First-principles data

- monoclinic C4H9B5La2O15 [Cc]: r2SCAN+rVV10 shifted to the HSE06 gap refractive index at long wavelengths 1.63, electronic permittivity 2.67, refractive index at 589 nm 1.65, birefringence at long wavelengths 0.011, birefringence at 589 nm 0.012, Abbe number 66
- orthorhombic CaYAuSe3 [Cmcm]: r2SCAN shifted to the HSE06 gap refractive index at long wavelengths 2.78, electronic permittivity 7.74, refractive index at 589 nm 3.17, birefringence at long wavelengths 0.029, birefringence at 589 nm 0.044, onset of direct absorption at 1 per μm 2.10 eV